Computed values

| formula | symmetry | system | method | remark | result | experimental value |
|---|---|---|---|---|---|---|
| La$_2$GaAl | #123 | - | r²SCAN | - | N_5d(E$_F$) of La in states/(eV·La atom) 0.40; N_4f(E$_F$) of La in states/(eV·La atom) 0.055; N_4s(E$_F$) of Ga in states/(eV·Ga atom) 0.034; N_4p(E$_F$) of Ga in states/(eV·Ga atom) 0.19; N_3p(E$_F$) of Al in states/(eV·Al atom) 0.18 | - |
| Cu$_2$BiScSe$_4$ | #38 | - | PET-OMAD-S (machine-learned potential) | - | ΔH$_f$ -0.55 eV atom⁻¹ | - |
| double perovskite Ca$_2$ScSbO$_6$ | - | Sc on the Ca site ($\mathrm{Sc_{Ca}}$), in the growth limit that most favours this defect | r²SCAN with HSE06 band edges | further charges may be stable | formation energy ΔE$_f$ with the Fermi level at the center of the bandgap 0.43 eV | - |
| HfZr$_2$STe$_5$ | #8 | - | r²SCAN+D3(BJ) | - | volume 29.8 Å3/atom | - |
| rock salt strontium selenide | - | - | r²SCAN+rVV10 shifted to the HSE06 gap | - | static refractive index n(0) 2.17; ε$_{inf}$ 4.70; 589 nm refractive index 2.27; V-number 15; direct absorption onset at α = 1 μm⁻¹ 3.71 eV; theoretical absorption onset relative to the band gap 0.64 eV | refractive index = 2.22 (at 589 nm), electronic permittivity = 4.24 |
| La$_8$Co$_2$N | #12 | - | r²SCAN | - | D(E$_F$) 0.87 per eV per atom | - |
| BiTeAt | P3m1 | - | r²SCAN+rVV10 | - | 6s-projected electron count per Bi site in the occupied bands 2.0; occupied Bi 6s band center relative to the valence band maximum -10.54 eV; 6p-projected electron count per Bi site in the occupied bands 2.6; 5s-projected electron count per Te site in the occupied bands 1.9; occupied Te 5s band center relative to the valence band maximum -10.42 eV; 5p-projected electron count per Te site in the occupied bands 4.3 | - |
| Cu$_{14}$ZnGe | #38 | neutral Cu vacancy ($\mathrm{V_{Cu}}$) (site 4 of 7), periodic cell with 48 atoms | LDA | - | mean density of states in a window of roughly ±0.4 eV centred on E$_F$ 0.300 states/eV per atom | - |
| Bi$_2$AsS$_2$ | #12 | n-type conduction | HSE06 + spin-orbit coupling | - | (S²σ/τ)_max at T = 300 K 5.8 ×10¹⁰ W/(m K² s); (S²σ/τ)_max at T = 600 K 15 ×10¹⁰ W/(m K² s); (S²σ/τ)_max at T = 900 K 29 ×10¹⁰ W/(m K² s) | - |
| α-lead(II) oxide | #129 | (110) in-plane biaxial strain of +3%, no out-of-plane cell relaxation | LDA | - | min. optical phonon freq. at Γ (imag. as negative) 81.10 cm⁻¹ | - |
| CaF2 | Fm-3m | Y on Ca's site | HSE | - | total spin moment for q = +1 0 μ_B | - |
| EuNi$_5$As$_3$ | #63 | - | r²SCAN | - | D(E$_F$) 0.56 per eV per atom | - |
| KNaSnS2 | C2/m | - | r²SCAN+rVV10 | - | m$_e$* 0.64 m₀ | - |
| SnFBr | C2/m | at 6 GPa | LDA | - | min. optical phonon freq. at Γ (imag. as negative) 46.89 cm⁻¹ | - |
| BaNiSn$_3$ | #107 | - | r²SCAN | - | 1D u$_{rms}$(Ba) at 298 K 0.098 Å; 1D u$_{rms}$(Ni) at 298 K 0.093 Å; 1D u$_{rms}$(Sn) at 298 K 0.094 Å | - |
| LaRhAl$_4$ | #63 | - | r²SCAN | - | N_5d(E$_F$) of La in states/(eV·La atom) 0.46; N_4f(E$_F$) of La in states/(eV·La atom) 0.084; N_4d(E$_F$) of Rh in states/(eV·Rh atom) 0.25; N_3p(E$_F$) of Al in states/(eV·Al atom) 0.22 | - |
| La2PdCu | P21/m | - | r²SCAN | - | real part of the dielectric function at 633 nm -4.8; imaginary dielectric function ε$_2$(633 nm) 13 | - |
| La$_3$RuZn$_2$ | #123 | -2.4% (001) biaxial strain | OFR2 | - | mean density of states in a window of roughly ±0.2 eV centred on E$_F$ 0.974 states/eV per atom; ΔE vs. the undeformed cell 7.135 meV/atom; average of the two in-plane principal stresses (tension taken as positive) -1.631 GPa | - |
| RbLiTiF$_6$ | #149 | - | GGA-PBEsol | - | Voigt–Reuss–Hill shear modulus 12.84 GPa; E$_{VRH}$ 33.38 GPa; elastic constant C$_{11}$ 50.29 GPa; elastic constant C$_{12}$ 21.41 GPa; elastic constant C$_{13}$ 17.54 GPa | - |
| Y₄SiSbTe₂ | P2/m | - | r²SCAN+rVV10 | metallic, and in good metals electrons carry most of the heat | B/G 1.58; longitudinal wave velocity 4.68 km s⁻¹; S-wave velocity V$_S$ 2.75 km s⁻¹; Debye sound velocity v$_D$ 3.05 km s⁻¹; Debye temperature θ$_D$ 297 K; lower limit of lattice thermal conductivity 0.61 W m-1 K-1 | - |
| orthorhombic ytterbium orthoaluminate | - | - | r²SCAN | - | B/G 1.73; longitudinal wave velocity 6.82 km s⁻¹; S-wave velocity V$_S$ 3.90 km s⁻¹; Debye sound velocity v$_D$ 4.33 km s⁻¹; Debye temperature θ$_D$ 599 K; lower limit of lattice thermal conductivity 1.8 W m-1 K-1 | - |
| CaZrHf2O7 | C2 | - | DSH | - | theoretical minimum direct band gap 7.803 eV | - |
| CdPdF$_6$ | #148 | Ag incorporated on the Cd sublattice ($\mathrm{Ag_{Cd}}$) | r²SCAN with HSE06 band edges | - | (1−/0) charge transition level above the VBM 2.68 eV; (1−/0) charge transition level below the CBM 1.41 eV | - |
| Ni7Cu4Zn | P-1 | - | r²SCAN | - | mean Bader atomic volume of nickel 11.1 Å^3; mean Bader atomic volume of copper 10.8 Å^3; mean Bader atomic volume of zinc 10.5 Å^3 | - |
| strontium nickelate (SrNiO$_3$) | #186 | - | r²SCAN+U | - | mean Bader atomic volume of strontium 16.4 Å^3; mean Bader atomic volume of nickel 6.5 Å^3; mean Bader atomic volume of oxygen 12.3 Å^3 | - |
| Y$_2$Si | #62 | - | r²SCAN | - | ρλ figure of merit along the worst transport axis 89.8 ×10⁻¹⁶ Ω m²; degree of spin polarization of the current 28 % | - |
| Ca$_2$ZnCrN$_4$ | #31 | - | r²SCAN | - | 3d-projected electron count per Zn site in the occupied bands 9.9; occupied Zn 3d band center relative to the valence band maximum -6.31 eV; 3d-projected electron count per Cr site in the occupied bands 4.2; occupied Cr 3d band center relative to the valence band maximum -3.59 eV; 2p-projected electron count per N site in the occupied bands 4.4; occupied N 2p band center relative to the valence band maximum -2.45 eV | - |
| WMoSi$_2$C$_4$ | #156 | - | PET-OMat-S (machine-learned potential) | - | min. optical phonon freq. at Γ (imag. as negative) 53.85 cm⁻¹ | - |
| BaMg$_5$Pd$_2$ | #71 | - | r²SCAN | - | modulus of the palladium nuclear quadrupole coupling e²Qq/h 48.8 MHz; highest pure quadrupole resonance frequency of palladium 14.0 MHz | - |
| Ca$_3$YSb$_2$ | #71 | - | r²SCAN+rVV10 | - | N_3d(E$_F$) of Ca in states/(eV·Ca atom) 0.33; N_4d(E$_F$) of Y in states/(eV·Y atom) 1.27; N_5s(E$_F$) of Sb in states/(eV·Sb atom) 0.003; N_5p(E$_F$) of Sb in states/(eV·Sb atom) 0.059 | - |
| GaAs(110) (F$\bar{4}$3m) on top of InGaAs$_2$(100) (P$\bar{4}$m2) [zincblende (110)] | - | - | r²SCAN+rVV10 | - | ideal work of separation 1.58 J/m²; minimum film–substrate interatomic distance 2.46 Å; interfacial dipole -0.03 eV | - |
| Pnma NaMgF3(001) on Pnma K2SO4(001) | - | - | r²SCAN+rVV10 | - | work of separation W$_{sep}$ 0.381 J/m²; shortest distance across the interface 2.09 Å; interfacial dipole 1.98 eV | - |